{"compound": "sinhalite (MgAlBO4)", "system": "positive charge carriers (holes)", "method": "r²SCAN with spin–orbit coupling", "thermoelectric power at 300 K and a carrier density of 1e+18 cm⁻³ [μV K⁻¹]": 702, "thermoelectric power at 300 K and a carrier density of 1e+19 cm⁻³ [μV K⁻¹]": 504, "thermoelectric power at 300 K and a carrier density of 1e+20 cm⁻³ [μV K⁻¹]": 307, "thermoelectric power at 300 K and a carrier density of 1e+21 cm⁻³ [μV K⁻¹]": 124}
{"compound": "copper molybdenum oxide (CuMoO4)", "space_group": "P-1, No. 2", "method": "DFT-r2SCAN", "centroid of the Cu-projected phonon DOS [cm-1]": 204, "centroid of the Mo-projected phonon DOS [cm-1]": 281, "centroid of the O-projected phonon DOS [cm-1]": 454}
{"compound": "platinum titanium oxide (PtTiO4)", "space_group": "I41md, No. 109", "system": "negative charge carriers (e⁻)", "method": "r²SCAN with spin–orbit coupling", "remark": "The undoped crystal's own electrons and holes change the coefficient by 10 μV/K or more up to 10¹⁸ per cm³ at 900 K, and the second set's often at heavier doping and lower temperature too. Those values hang on the gap, and on giving electrons and holes the same relaxation time. r2SCAN usually makes a gap too narrow. HSE06 gives these bands a gap of 2.34 eV", "thermoelectric power at 600 K and a carrier density of 1e+18 cm⁻³ [μV K⁻¹]": -655, "thermoelectric power at 600 K and a carrier density of 1e+19 cm⁻³ [μV K⁻¹]": -458, "thermoelectric power at 600 K and a carrier density of 1e+20 cm⁻³ [μV K⁻¹]": -264, "thermoelectric power at 600 K and a carrier density of 1e+21 cm⁻³ [μV K⁻¹]": -106}
{"compound": "ullmannite-type IrSbSe", "system": "sulfur on the selenium site, in the growth that favours it most", "method": "r²SCAN with HSE06 band edges", "midgap formation energy [eV]": 0.10}